Compound, Space group, Functional, Result
tetragonal HfRhCuSi2, "I-4m2, no. 119", MACE-MPA-0 (machine-learned potential), volume of the conventional unit cell 146.8 Å³; number of formula units Z 2
tetragonal TiZn2Sn, "P4/mmm, no. 123", PET-OMAD-S (machine-learned potential), volume of the unit cell 64.95 Å³; number of atoms in the cell 4
lautite (CuAsS), Pnma, RPBE, unit cell volume 256.1 Å³; number of formula units Z 4
rhombohedral Pb2ZnNiO6, "R3, no. 146", r2SCAN+U, "volume of the conventional unit cell (hexagonal axes, 30 atoms) 361.2 Å³"
hexagonal HfCu2, "P6/mmm, no. 191", PET-OMat-S (machine-learned potential), cell volume (3 atoms) 45.17 Å³
monoclinic ordered In0.5Sc0.25Al0.25N, "Cm, no. 8", r2SCAN+rVV10, unit cell volume (16 atoms) 221.5 Å³
NaDyTi2O6, Imm2, r²SCAN, cell volume V (20 atoms) 220.2 Å³
monoclinic YCuSnS3, "P21/m, no. 11", HSE06, unit cell volume (12 atoms) 265.4 Å³
orthorhombic Au2SiSe3, "Imm2, no. 44", LDA, volume of the conventional unit cell 282.7 Å³; number of formula units Z 2
orthorhombic PdAg3, "Pmmn, no. 59", BLYP, unit cell volume (Z = 2) 148.7 Å³; volume per atom 18.59 Å³
CaZn5, P6/mmm, optB88-vdW, volume of the unit cell (6 atoms) 101.2 Å³
rhombohedral MgPb4S5, "R3m, no. 160", HSE06, "unit cell volume (hexagonal axes, Z = 3) 962.2 Å³"